DFT results

formula & symmetry & theory & result \\
\hline
Bi$_{2}$CdO$_{6}$Zr & R3 & r2SCAN & conduction-band density-of-states effective mass 2.0 m_e; N$_{c}$ at 300 K 6.9e+19 cm⁻³; energy difference between the first and second conduction bands 0.74 eV; m$_{h}$ 2.8 m_e; effective hole mass for density of states calculations 15 m_e; effective density of states in the valence band at 300 K 1.5e+21 cm⁻³ \\
C$_{18}$H$_{7}$F$_{5}$ & C2/c & r2SCAN+rVV10 & conduction-band density-of-states effective mass 11 m_e; N$_{c}$ at 300 K 8.7e+20 cm⁻³; energy difference between the first and second conduction bands 0.00 eV; m$_{h}$ 38 m_e; effective hole mass for density of states calculations 18 m_e; effective density of states in the valence band at 300 K 2e+21 cm⁻³ \\
O$_{6}$SeSrV & P$\bar{3}$1c & r2SCAN & conduction-band density-of-states effective mass 11 m_e; N$_{c}$ at 300 K 9.1e+20 cm⁻³; ΔE to next CB (same spin) 0.00 eV; m$_{h}$ 5.2 m_e; effective hole mass for density of states calculations 8.1 m_e; effective density of states in the valence band at 300 K 5.8e+20 cm⁻³ \\
Na$_{2}$O$_{3}$Si & Cmc2$_{1}$ & r2SCAN & conduction-band density-of-states effective mass 0.48 m_e; N$_{c}$ at 300 K 8.3e+18 cm⁻³; energy difference between the first and second conduction bands 3.98 eV; m$_{h}$ 4.4 m_e; effective hole mass for density of states calculations 8.3 m_e; effective density of states in the valence band at 300 K 6e+20 cm⁻³ \\
HgO$_{7}$S$_{2}$ & P2$_{1}$/c & r2SCAN & conduction-band density-of-states effective mass 1.0 m_e; N$_{c}$ at 300 K 2.5e+19 cm⁻³; energy difference between the first and second conduction bands 0.17 eV; m$_{h}$ 4.7 m_e; effective hole mass for density of states calculations 6.5 m_e; effective density of states in the valence band at 300 K 4.2e+20 cm⁻³ \\
LiFeF6 & P42nm & r2SCAN+U & conduction-band density-of-states effective mass 8.0 m_e; N$_{c}$ at 300 K 5.7e+20 cm⁻³; ΔE to next CB (same spin) 0.00 eV; exchange splitting between the conduction band minima of the two spin channels 0.30 eV; m$_{h}$ 5.5 m_e; effective hole mass for density of states calculations 3.2 m_e \\
AgI$_{4}$In & I$\bar{4}$ & r2SCAN+rVV10 & conduction-band density-of-states effective mass 0.47 m_e; N$_{c}$ at 300 K 8e+18 cm⁻³; energy difference between the first and second conduction bands 1.80 eV; m$_{h}$ 1.3 m_e; effective hole mass for density of states calculations 2.5 m_e; effective density of states in the valence band at 300 K 1e+20 cm⁻³ \\
NiWO4 & P21/c & r2SCAN+U & conduction-band density-of-states effective mass 1.2 m_e; N$_{c}$ at 300 K 3.1e+19 cm⁻³; ΔE to next CB (same spin) 0.04 eV; m$_{h}$ 1.9 m_e; effective hole mass for density of states calculations 1.8 m_e; effective density of states in the valence band at 300 K 6.1e+19 cm⁻³ \\
BaF$_{5}$Tm & C2/c & r2SCAN & conduction-band density-of-states effective mass 0.62 m_e; N$_{c}$ at 300 K 1.2e+19 cm⁻³; energy difference between the first and second conduction bands 0.49 eV; m$_{h}$ 6.4 m_e; effective hole mass for density of states calculations 5.6 m_e; effective density of states in the valence band at 300 K 3.3e+20 cm⁻³ \\
(H$_{3}$O)(H$_{2}$)Cl·2H$_{2}$O & Cc & r2SCAN+rVV10 & conduction-band density-of-states effective mass 1.1 m_e; N$_{c}$ at 300 K 2.9e+19 cm⁻³; energy difference between the first and second conduction bands 1.63 eV; m$_{h}$ 17 m_e; effective hole mass for density of states calculations 20 m_e; effective density of states in the valence band at 300 K 2.2e+21 cm⁻³ \\
C$_{9}$H$_{8}$N$_{2}$ & Pc & r2SCAN+rVV10 & conduction-band density-of-states effective mass 8.1 m_e; N$_{c}$ at 300 K 5.8e+20 cm⁻³; energy difference between the first and second conduction bands 0.00 eV; m$_{h}$ 7.0 m_e; effective hole mass for density of states calculations 6.0 m_e; effective density of states in the valence band at 300 K 3.7e+20 cm⁻³ \\
B$_{2}$BeCaO$_{5}$ & P2$_{1}$/c & r2SCAN & conduction-band density-of-states effective mass 0.92 m_e; N$_{c}$ at 300 K 2.2e+19 cm⁻³; energy difference between the first and second conduction bands 0.00 eV; m$_{h}$ 7.3 m_e; effective hole mass for density of states calculations 11 m_e; effective density of states in the valence band at 300 K 9e+20 cm⁻³ \\
C$_{10}$H$_{13}$BrN$_{2}$O$_{4}$ & P2$_{1}$ & r2SCAN+rVV10 & conduction-band density-of-states effective mass 7.8 m_e; N$_{c}$ at 300 K 5.5e+20 cm⁻³; energy difference between the first and second conduction bands 0.00 eV; m$_{h}$ 6.2 m_e; effective hole mass for density of states calculations 5.0 m_e; effective density of states in the valence band at 300 K 2.8e+20 cm⁻³ \\
Ba$_{2}$Cl$_{7}$Sc & P2$_{1}$/c & r2SCAN+rVV10 & conduction-band density-of-states effective mass 7.5 m_e; N$_{c}$ at 300 K 5.2e+20 cm⁻³; energy difference between the first and second conduction bands 0.00 eV; m$_{h}$ 5.4 m_e; effective hole mass for density of states calculations 4.0 m_e; effective density of states in the valence band at 300 K 2e+20 cm⁻³ \\
Ba3As2S7 & C2/c & r2SCAN+rVV10 & conduction-band density-of-states effective mass 3.7 m_e; N$_{c}$ at 300 K 1.8e+20 cm⁻³; energy difference between the first and second conduction bands 0.00 eV; m$_{h}$ 15 m_e; effective hole mass for density of states calculations 11 m_e; effective density of states in the valence band at 300 K 8.7e+20 cm⁻³ \\
Tb5Dy3N8 & R-3m & r2SCAN & conduction-band density-of-states effective mass 0.52 m_e; N$_{c}$ at 300 K 9.5e+18 cm⁻³; energy difference between the first and second conduction bands 0.00 eV; m$_{h}$ 0.46 m_e; effective hole mass for density of states calculations 1.2 m_e; effective density of states in the valence band at 300 K 3.2e+19 cm⁻³ \\